[rSCAN] niobium mononitride (NbN) (Fm-3m, No. 225), at 1.5 GPa (remark: doubtful: it includes the strain energy of another functional's geometry): enthalpy difference with respect to the P63/mmc structure = -17.07 meV per atom